Computed values

Task: estimate the DFT-r2SCAN result for intermetallic Hf₂Cd(103) [I4/mmm] (terminated by Hf₂Cd over Hf₂Cd).
Answer: tensile surface stress τ averaged over in-plane directions 1.7 N/m

Q: What does r²SCAN+U give for the indium neptunium chloride In₃NpCl₆ [P2₁/c]?
A: The nearest-neighbour Np–Cl distance is 2.75 Å and the nearest-neighbour In–Cl distance is 3.00 Å.

Task: estimate the r²SCAN+rVV10 result for the silver scandium aluminum telluride Ag₂ScAlTe₄ [I4̄].
Answer: maximum phonon frequency 316 cm^-1, highest zone-center longitudinal optical phonon frequency 316 cm^-1, centroid of the phonon DOS 130 cm^-1, Debye temperature from the mean lattice vibrational frequency 250 K, widest phononic band gap 90 cm^-1 and vibrational zero-point energy 24.3 meV atom⁻¹

Task: estimate the r²SCAN+rVV10 with HSE06 band edges result for Fm-3m Rh(110) on Pna21 MgSiN2(010) (remark: this method failed a lab check: a barrier's change between two metals on one substrate).
Answer: n-SBH 3.23 eV and p-SBH 2.35 eV

Q: What does r²SCAN+rVV10 give for the strontium tin arsenide Sr₃Sn₂As₄ [P2₁/c]?
A: The elastic tensor component C44 is 37.1 GPa, the elastic tensor component C55 is 36.1 GPa, the elastic tensor component C66 is 28.4 GPa, the elastic tensor component C15 is -11.7 GPa, the elastic tensor component C25 is 8.7 GPa and the elastic tensor component C35 is -0.5 GPa.

Task: estimate the r²SCAN shifted to the HSE06 gap result for the lanthanum chromium nitride La₂CrN₄ [Pnma].
Answer: calculated absorption threshold measured from the band-gap energy 0.16 eV, direct absorption onset at α = 10 μm⁻¹ 2.98 eV, linear absorption coefficient (direct transitions, 589 nm) 0.00 per μm and ideal PCE at 0.5 μm absorber thickness (direct transitions only) 10.3 %

Q: What does r²SCAN+rVV10 give for a Zr(0001) coating on CaF₂(111) (fluorite structure) (remark: this method failed a lab check: a work of adhesion's change between two substrates)?
A: The work of separation W_sep is 0.790 J/m², the effective work of adhesion min(W_sep, 2γ_metal) is 0.789 J/m² and the wetting angle is 127 deg.

Q: What does DFT-r2SCAN give for HfZrO4 [I-4m2] (+0.75% biaxial strain in the (001) plane)?
A: The length of lattice vector a is 4.026 Å, the lattice parameter c is 10.50 Å, the volumetric mass density is 6.512 g/cm³, the mean nearest-neighbour (NN) spacing is 2.073 Å, the smallest first-neighbour distance of oxygen is 2.067 Å and the maximum distance from O to its first-shell neighbors is 2.154 Å.

Q: What does DFT-HSE06 give for the iron selenide FeSe [P2/c]?
A: The calculated monolayer bandgap E_g is 1.04 eV.

Q: What does DFT-r2SCAN give for Ca4TiSn3Si4O20 [P-1]?
A: The Fröhlich α (electrons) is 17.9 and the average LO phonon energy is 59 meV.

Q: What does r²SCAN+U give for BiNiSbO₆ [P4₂nm]?
A: The EFG V_zz (Bi) is -12.0 ×10²¹ V/m², the EFG asymmetry parameter η at the Bi site is 0.80, the modulus of the bismuth nuclear quadrupole coupling e²Qq/h is 123 MHz, the position of the highest-frequency peak in the bismuth NQR spectrum is 19.3 MHz, the EFG V_zz (Ni) is -1.28 ×10²¹ V/m² and the EFG asymmetry parameter η at the Ni site is 0.24.

Task: estimate the HSE06 + SOC result for holes in TeO3 [R-3c].
Answer: Seebeck coefficient (1e+18 cm⁻³ doping, 600 K) 822 μV/K, Seebeck coefficient (1e+19 cm⁻³ doping, 600 K) 624 μV/K, Seebeck coefficient (1e+20 cm⁻³ doping, 600 K) 426 μV/K and Seebeck coefficient (1e+21 cm⁻³ doping, 600 K) 229 μV/K